Interstitial H in CaAl₂Te₄ [P4/nbm] was studied in r2SCAN+rVV10 with HSE06 band edges, where its ε(+1/-1) − Ev equals 1.20 eV and its Ec − ε(+1/-1) equals 0.78 eV.
A Be-on-Si substitution in alpha-Si₃N₄ [P31c] (site 6c at 0.09 0.83 0.29) was studied in hybrid DFT (HSE06) (remark: further charges may be stable), where its ε(0/-1) − Ev equals 0.79 eV, its Ec − ε(0/-1) equals 5.35 eV, its ε(-1/-2) − Ev equals 1.65 eV and its Ec − ε(-1/-2) equals 4.49 eV.
A Tb-on-Cd substitution in MgCdTe₂ [Pmc2₁] was studied in r2SCAN+rVV10 with HSE06 band edges (remark: 4f levels left out), where its ε(+1/-1) − Ev equals 2.17 eV and its Ec − ε(+1/-1) equals 0.24 eV.
A missing N atom in YAl₇N₈ [Cm] (site 2a at 0.7 0 0.01) was studied in hybrid DFT (HSE06) (remark: further charges may be stable), where its ε(0/-1) − Ev equals 4.06 eV and its Ec − ε(0/-1) equals 0.47 eV.
Within PBE0, Mg on Hf's site next to Ta on Hf's site in HfO2 [Pca21] is found to have an ε(-1/-2) − Ev of 5.40 eV.
The Sc self-interstitial in Sc₂Se₂S [C2/m] was studied in r2SCAN with HSE06 band edges (remark: further charges may be stable), where its ε(+3/+2) − Ev equals 1.40 eV and its Ec − ε(+3/+2) equals 0.13 eV.
A N-on-Se substitution in AgCu₂TaSe₄ [P4̄2m] was studied in DD-RSH-CAM, where its ε(0/-1) − Ev equals 1.16 eV and its Ec − ε(0/-1) equals 1.65 eV.
Within DD-RSH-CAM, interstitial H in BaPd(PO₄)₂ [C2/m] (remark: further charges may be stable) is found to have an ε(+1/0) − Ev of 2.49 eV and an Ec − ε(+1/0) of 1.87 eV.